Calculated properties

We ran rVV10 on a 2D sheet of W5S7Se3 (space group Cm, no. 8) (2-layer) and found that its cleavage energy is 0.5 J/m². When a 2D sheet of LaHCl2 (space group R3m, no. 160) (2-layer) is calculated with r2SCAN+D3(BJ), the cleavage energy is 0.2 J/m². When a sheet of As2SSe2 (space group R-3m) (3 layers) is calculated with r2SCAN+D3(BJ), the cleavage energy is 0.3 J/m². We ran r2SCAN+D3(BJ) on a 2D sheet of TaPtSe2Te2 (space group Pm, no. 6) (1 ML) and found that its cleavage energy is 0.4 J/m².